Task: estimate the r²SCAN result for the (130) surface of Sc4BiS2 [Cmcm].
Answer: workfunction 3.34 eV

Q: What does r²SCAN give for the (312) surface of Ti6PtGa [Pm-3]?
A: The workfunction is 3.62 eV.

Task: estimate the r²SCAN result for the (11-22) surface of Ta4WGa3C [P6322].
Answer: workfunction 4.48 eV

Task: estimate the r²SCAN result for the (011̄2) surface plane of rhombohedral Nb₆Ta₂Ge [R3̄, #148].
Answer: workfunction 3.84 eV

Task: estimate the HSE result for the (101) surface plane of tetragonal Ag₄YLa₅ [P4/mmm, #123] (11.0 Å film).
Answer: workfunction 3.28 eV

Task: estimate the r²SCAN result for the (101̄1) surface plane of trigonal NbTiC [P3m1, #156] (outermost layer Ti, subsurface C).
Answer: workfunction 3.87 eV

Q: What does optPBE-vdW give for the (112̄0) surface plane of rhombohedral TiTa₃C₄ [R3̄m, #166] (7.8 Å film)?
A: The workfunction is 4.15 eV.

Q: What does r²SCAN give for the (112̄1) surface plane of hexagonal Al₂ScB₆ [P6/mmm, #191]?
A: The workfunction is 4.09 eV.